Computed values

ZnC$_2$O$_4$·4H$_2$O (P3$_1$21) | r2SCAN+rVV10 | elastic stiffness C11: 32.4 GPa | elastic stiffness C12: 18.4 GPa | elastic stiffness C13: 14.5 GPa | elastic stiffness C33: 24.9 GPa | elastic stiffness C44: 3.9 GPa | elastic stiffness C14: 1.3 GPa
ordered Mg$_{0.5}$Cd$_{0.5}$S$_{0.5}$Te$_{0.5}$ (Pmm2), -4.5% biaxial strain parallel to (001), zero out-of-plane strain | HSE06 | computed E$_g$^dir: 2.001 eV
MgRh$_2$Al$_3$ (Cmcm) | r²SCAN | R(450 nm): 29 % | R(550 nm): 50 % | R(633 nm): 55 % | R(650 nm): 57 %
MoCrIr$_6$ (P4/mmm) | r²SCAN | C$_{abs}$/V of a small sphere in water (400–700 nm): 6.8 μm²/μm³ | C$_{abs}$/V of a small sphere in water (700–1350 nm): 3.1 μm²/μm³
Si2N2O (Cmc21), Si vacancy | PBE0 (remark: v_Si(-3) may not be converged; v_Si(-4) may not be converged; v_Si can rearrange into a lower defect) | (−3/−4) charge transition level above the VBM: 4.88 eV
Cs3Y2PuSe6 (C2/m) | r2SCAN+rVV10 | volume per atom: 32.6 Å³/atom
Be$_3$AlN$_3$ (P6$_3$/mmc) | HSE06 | ΔH$_f$: -1.19 eV/atom
AcCrO$_4$ (I4$_1$/amd) | HSE06 | computed band gap: 2.29 eV